r²SCAN run on TaW2Fe9 [No. 166] finished: mean Bader charge (Ta) = 1.19 e, mean Bader charge (W) = 0.24 e, mean Bader charge (Fe) = -0.19 e
r²SCAN run on Zr3Co8Al [No. 156] finished: density = 7.89 g/cm³
r²SCAN run on La8CoIrPt2 [No. 10] finished: field gradient Vzz (Co) = 5.09 ×10²¹ V/m², field gradient's asymmetry (Co) = 0.90, quadrupole coupling size (Co) = 51.7 MHz, highest NQR line (Co) = 10.1 MHz
r²SCAN run on Sr4CuAg3 [No. 25] finished: elastic constant (C44) = 19.5 GPa, elastic constant (C55) = 17.3 GPa, elastic constant (C66) = 17.1 GPa
evGW0@r²SCAN run on Al2SSeTe [No. 8], using the Ga2SSeTe cell parameters finished: theoretical band gap = 2.7 eV
r²SCAN+rVV10 run on monolayer h-BN on Au(110) finished: unrelaxed work of separation = 0.448 J/m², spacing = 3.028 Å, work function of the contact = 5.025 eV, change of vacuum level on adding the sheet = -0.866 eV
BEEF-vdW run on UPdGe [No. 189] (remark: doubtful: it includes the strain energy of another functional's geometry) finished: energy of formation = -0.4 eV per atom
HSE run on Ti3Pt3Ge2Si [No. 44], -0.8% (001) biaxial strain finished: theoretical band gap = 1.6 eV